Calculated properties

Within r2SCAN+U, Mg3FeO4 in P-1 is found to have a Mg–O nearest-neighbor distance of 2.07 Å and a Fe–O nearest-neighbor distance of 2.12 Å. Within r2SCAN with spin–orbit coupling, electrons as charge carriers in ThRh2B2C in I4/mmm (remark: The undoped crystal's own electrons and holes change the coefficient by 10 μV/K or more up to 10²¹ per cm³ at 300 K, up to 10²¹ at 600 K and up to 10²¹ at 900 K, and the second set's often at heavier doping and lower temperature too. Those values, of which some even have their sign reversed, hang on the overlap, and on giving electrons and holes the same relaxation time. r2SCAN can close a real gap) is found to have a maximum PF/τ at room temperature of 0.27 ×10¹⁰ W/(m K² s), a maximum PF/τ at 600 K of 0.37 ×10¹⁰ W/(m K² s) and a maximum PF/τ at 900 K of 0.35 ×10¹⁰ W/(m K² s). Within r2SCAN+rVV10, SrCaZnSbAs in Cmc2_1 is found to have a bulk modulus of 46 GPa. ScMgNiCu in F-43m was studied in DFT-r2SCAN, where its real permittivity ε′ at 633 nm equals -5.3 and its imaginary dielectric function ε_2(633 nm) equals 9.3. Within r2SCAN+U, NaYCoWO6 in P2_1 is found to have a spontaneous polarization of 20.1 μC/cm² and a barrier height for polarisation switching, upper bound of 38.0 meV atom⁻¹. Within DFT-r2SCAN, Pd8CuGe2 in Immm is found to have a lightness in the CIE L*a*b* color space of 82, a CIELAB a* of 1, a yellowness (b*) of 4 and a CIELAB chroma C* of 4. La3Al2 in Immm was studied in DFT-r2SCAN, where its free-carrier plasma frequency equals 2.92 eV, its square root of the mean-square Fermi velocity equals 3.96 ×10⁵ m/s, its product of resistivity and mean free path equals 23.7 ×10⁻¹⁶ Ω m², its smallest principal plasma frequency equals 2.54 eV, its maximum Drude plasma frequency equals 3.19 eV and its ρ × λ (best axis) equals 20.3 ×10⁻¹⁶ Ω m². Within r2SCAN+rVV10 with HSE06 band edges, Fm-3m Rb2Se(110) on Pm-3m SrTiO3(110) is found to have a VBO (film − the substrate) of 1.51 eV and a CBO (film − the substrate) of 0.806 eV.